DFT results

Cd3MgTe4 in Amm2, silver interstitial (Ag(i)) by r2SCAN+rVV10 => lattice volume expansion due to a single silver interstitial 17.7 Å³, change in total cell magnetisation on addition of one silver atom 0.00 μ_B